DFT results

In3GaSb4 in P-43m; HSEsol; total spin moment: 0.00 μB per formula unit
triclinic Rb4Cr3Cl10 in P-1; r2SCAN+U+rVV10 (remark: the magnetic order is undecided); total spin moment: 4.00 μB per formula unit
rhombohedral BaCoF6 in R-3m; r2SCAN+rVV10 (remark: other calculations of this phase find no net moment); total spin moment: 5.00 μB per formula unit
hexagonal KCuTe in P-6m2; r2SCAN+rVV10; total spin moment: 0.00 μB per formula unit
orthorhombic Ru3CoNi8 in Pmmm; PBE (remark: another spin order may be lower); total spin moment: 4.13 μB per formula unit
monoclinic LuCuTe2 in P2/m; r2SCAN+rVV10; total spin moment: 0.00 μB per formula unit
monoclinic AuHf8C4PBr7 in Cm; r²SCAN; total spin moment: 0.00 μB per formula unit
La6Ru2Ir in C2/m; r²SCAN; total spin moment: 0.48 μB per formula unit
Cs3Pt3In in C2/m; PBE; total spin moment: 0.00 μB per formula unit
trigonal BaCa2CuSi2O8 in P-3m1; BLYP (remark: doubtful: the run may have ended in a false, metastable or unconverged electronic or spin state); total spin moment: 0.00 μB per formula unit
Ag2HgGeSeS3 in Cm; HSEsol; total spin moment: 0.00 μB per formula unit
orthorhombic CeNiGa2 in Cmmm; r²SCAN; total spin moment: 0.00 μB per formula unit
tetragonal MgHg2Cd2Te5 in I-4m2; r²SCAN; total spin moment: 0.00 μB per formula unit
rhombohedral MgHgO2 in R-3m; r2SCAN+rVV10; total spin moment: 0.00 μB per formula unit
hexagonal Y8ZnIn3 in P63mc; r²SCAN; total spin moment: 2.40 μB per formula unit
Na2SiSe3 in P-1; r²SCAN; total spin moment: 0.00 μB per formula unit
triclinic Cu8Bi in P-1; r²SCAN; total spin moment: 0.00 μB per formula unit
KCu4Cl7 in Pmn21; r2SCAN+U+rVV10; total spin moment: 2.00 μB per formula unit
orthorhombic Ra2CuCd in Pmmm; r²SCAN; total spin moment: 0.00 μB per formula unit
orthorhombic PN2H (phospham) in P212121; PBEsol; total spin moment: 0.00 μB per formula unit
monoclinic Co3Sn3As4 in P21/c; r2SCAN+rVV10; total spin moment: 0.00 μB per formula unit
tetragonal Ba2Zn3As2O2 in I4/mmm; r²SCAN; total spin moment: 0.00 μB per formula unit
L10 NiFe in P4/mmm; PBEsol; total spin moment: 3.24 μB per formula unit
hexagonal Be3NbN3 in P-6m2; r²SCAN; total spin moment: 0.00 μB per formula unit